{"compound": "rhombohedral SrAl₂O(BO₃)₂", "space_group": "R32, rhombohedral", "method": "DFT (r2SCAN)", "cell volume V (hexagonal axes, 36 atoms) [Å³]": 501.8}
{"compound": "tetragonal WAgPtNi", "space_group": "I4̄m2, tetragonal", "method": "DFT (PBEsol)", "cell volume V [Å³]": 113.5, "number of atoms in the cell": 8, "volume per atom [Å³]": 14.18}
{"compound": "Au3Cu", "space_group": "P4/mmm", "method": "DFT (r2SCAN)", "cell volume V (4 atoms) [Å³]": 64.19}
{"compound": "orthorhombic CrPtPdCu", "space_group": "F222, orthorhombic", "method": "hybrid DFT (HSE06)", "cell volume V [Å³]": 226.6, "number of atoms in the cell": 16, "volume per atom [Å³]": 14.16}
{"compound": "Y6Cu8P8O3", "space_group": "C222", "method": "DFT (r2SCAN)", "cell volume V (50 atoms) [Å³]": 772.0, "volume per atom [Å³]": 15.44}
{"compound": "tetragonal Y₃Au₂Zn", "space_group": "P4/mmm, tetragonal", "method": "DFT (PBEsol)", "cell volume V (Z = 1) [Å³]": 132.9}
{"compound": "orthorhombic Cd₆SeTe₅", "space_group": "Pmm2, orthorhombic", "method": "DFT (PBEsol)", "cell volume V [Å³]": 397.0, "number of atoms in the cell": 12}
{"compound": "scheelite-type NaTcO₄", "method": "DFT (r2SCAN)", "cell volume V (Z = 4) [Å³]": 326.6}
{"compound": "ReOs3", "space_group": "P63/mmc", "method": "DFT (PBE)", "cell volume V (Z = 2) [Å³]": 115.3}
{"compound": "rhombohedral Mg₃VO₄", "space_group": "R3̄m, rhombohedral", "method": "DFT (r2SCAN)", "cell volume V (hexagonal axes, Z = 3) [Å³]": 225.8}
{"compound": "monoclinic In₂Ga₂P₂SbAs", "space_group": "P2, monoclinic", "method": "DFT (PBEsol)", "cell volume V [Å³]": 203.1, "number of formula units Z": 1, "volume per atom [Å³]": 25.39}
{"compound": "monoclinic In₂Al₂BAs₄P", "space_group": "Cm, monoclinic", "method": "DFT (r2SCAN)", "cell volume V [Å³]": 444.8, "number of atoms in the cell": 20}
{"compound": "monoclinic HgSnBrCl", "space_group": "Pm, monoclinic", "method": "r2SCAN+rVV10", "cell volume V [Å³]": 122.8, "number of formula units Z": 1}
{"compound": "Cs2SrGeO4", "space_group": "P21/m", "method": "DFT (r2SCAN)", "cell volume V [Å³]": 334.9, "number of formula units Z": 2, "volume per atom [Å³]": 20.93}
{"compound": "tetragonal Ba₂Ir₉Al₉", "space_group": "P4/nmm, tetragonal", "method": "r2SCAN+rVV10", "cell volume V [Å³]": 671.2, "number of formula units Z": 2}
{"compound": "monoclinic Li₈Co₅Fe₃O₁₆", "space_group": "P2/m, monoclinic", "method": "r2SCAN+U", "cell volume V (32 atoms) [Å³]": 272.3}
{"compound": "AlB3P3As", "space_group": "Cm", "method": "DFT (r2SCAN)", "cell volume V (16 atoms) [Å³]": 229.1, "volume per atom [Å³]": 14.32}
{"compound": "tetragonal Zr₄AuAg", "space_group": "P4/mmm, tetragonal", "method": "PET-OMAD-S (machine-learned potential)", "cell volume V [Å³]": 123.2, "number of atoms in the cell": 6}
{"compound": "orthorhombic TiWO₄", "space_group": "Cmmm, orthorhombic", "method": "r2SCAN+U", "cell volume V (12 atoms) [Å³]": 132.5}
{"compound": "Ti4S2Se5Te", "space_group": "P3m1", "method": "rev-vdW-DF2", "cell volume V [Å³]": 257.2, "number of formula units Z": 1, "volume per atom [Å³]": 21.43}
{"compound": "hexagonal PtAu", "space_group": "P6̄m2, hexagonal", "method": "PET-OMAD-S (machine-learned potential)", "cell volume V (Z = 1) [Å³]": 31.97}
{"compound": "rhombohedral SrBr₂", "space_group": "R3̄m, rhombohedral", "method": "HSE06+D3", "cell volume V (hexagonal axes, Z = 6) [Å³]": 681.7}
{"compound": "RuCo2Al3", "space_group": "P4/mmm", "method": "MS1", "cell volume V (6 atoms) [Å³]": 72.22}
{"compound": "Sc2SbBi", "space_group": "R-3m", "method": "hybrid DFT (HSE06)", "cell volume V (hexagonal axes) [Å³]": 312.9, "number of formula units Z": 3}
{"compound": "D022 VPt₃", "method": "DFT (r2SCAN)", "cell volume V [Å³]": 117.9, "number of atoms in the cell": 8}
{"compound": "full-Heusler ScPt₂Sn", "method": "DFT (PBEsol)", "cell volume V [Å³]": 278.9, "number of atoms in the cell": 16}
{"compound": "monoclinic K₂UTiTe₄", "space_group": "P2/m, monoclinic", "method": "r2SCAN+rVV10", "cell volume V [Å³]": 266.4, "number of formula units Z": 1, "volume per atom [Å³]": 33.30}
{"compound": "YCo4Si6", "space_group": "I-42m", "method": "DFT (r2SCAN)", "cell volume V (22 atoms) [Å³]": 299.2}
{"compound": "rhombohedral CaLaZr₂O₆", "space_group": "R32, rhombohedral", "method": "SevenNet-l3i5 (machine-learned potential)", "cell volume V (hexagonal axes, 30 atoms) [Å³]": 418.9}
{"compound": "tetragonal Nb₂Cr₂CN", "space_group": "P4mm, tetragonal", "method": "DFT (LDA)", "cell volume V (6 atoms) [Å³]": 65.71}
{"compound": "cubic Ti₄NiPt₃Ge₄", "space_group": "P4̄3m, cubic", "method": "DFT (PBEsol)", "cell volume V [Å³]": 199.5, "number of formula units Z": 1}
{"compound": "orthorhombic TiMo₂Al₉", "space_group": "Fmmm, orthorhombic", "method": "r2SCAN+rVV10", "cell volume V [Å³]": 719.1, "number of formula units Z": 4}